Formula  Symmetry  Theory  Remark  Result
monoclinic NaCo₂F₆  C2/m  r²SCAN+U  -  net moment 7.00 μB/formula unit
HfTiC2  I41/amd  r2SCAN  -  total spin moment 0.00 μB per formula unit
tetragonal FeCoIrPt  P4/mmm  r2SCAN  -  total magnetic moment 0.00 μB per formula unit
CsTlPaCl6  P-31c  r²SCAN+rVV10  -  net magnetic moment 1.00 μB per formula unit
Mo6CoRh  Pm-3  HSE12s  another spin order may be lower  total magnetic moment 3.39 μB/formula unit
rhombohedral K₂B₁₂H₃Br₉  R3  r2SCAN  -  net magnetic moment 0.00 μB per formula unit
monoclinic Fe₄Ti₃O₁₂  C2/m  r²SCAN+U  -  total magnetic moment 0.00 μB per formula unit
Ni5Co3Cu3  Cm  r2SCAN  another spin order may be lower  magnetic moment 8.68 μB/formula unit
tetragonal BiCuIn₂Te₂  I-4m2  HSE06  -  net moment 0.00 μB/formula unit
orthorhombic Zr₃O₃N₂  Cmcm  HSE06+D3  -  total spin moment per formula unit 0.00 μB
tetragonal Cd₃Be₂O₅  P4₂/mnm  r2SCAN  -  magnetic moment 0.00 μB/formula unit
monoclinic NaGe₂N₃  Cm  r2SCAN  -  net magnetic moment 0.00 μB per formula unit
cubic Ni₂VGa  Fm-3m  PBE+D3  -  M_tot 0.00 μB per formula unit
hexagonal LuPdAl  P-62m  r2SCAN  -  magnetic moment per formula unit 0.00 μB
monoclinic RuAs₂P₂  P2₁/c  r²SCAN+rVV10  -  magnetic moment 0.00 μB/formula unit
rhombohedral Ga₂SnGe₂Te₃  R3m  r²SCAN+rVV10  -  net magnetic moment 0.00 μB/formula unit
cubic LiY₂Os  Fm-3m  r²SCAN+rVV10  -  total spin moment per formula unit 0.00 μB
tetragonal HfFe₂  I4/mmm  r2SCAN  -  total spin moment 0.00 μB per formula unit
cubic CsW₂O₆  Fd-3m  r2SCAN  -  net moment 1.00 μB/formula unit
hexagonal YNbB₄  P6/mmm  r²SCAN+rVV10  -  M_tot 0.00 μB per formula unit
orthorhombic Ca₂Fe₂Cu  Immm  PBEsol  not the ground state  net magnetisation per formula unit 4.26 μ_B
tetragonal CsNa₂BAs₂  I4/mmm  rev-vdW-DF2  -  net magnetic moment 0.00 μB/formula unit
Fe3AlSi  Pm-3m  LAK  another spin order may be lower  total spin moment 6.52 μB/formula unit
cubic CaPb₃₁Se₃₂  Pm-3m  r²SCAN+rVV10  -  net magnetisation per formula unit 0.00 μ_B